Computed values

At the DFT (LDA) level, the (1 1 0) face of cubic LiScAuAl in F-43m, #216 (4.5 Å thick layer) (remark: doubtful: it includes the strain energy of another functional's geometry) shows a surface energy of 1.42 J/m2.
At the DFT (r2SCAN) level, the (1 1 0) face of tetragonal Al2GeS in I-42d, #122 shows a surface energy of 0.77 J/m2.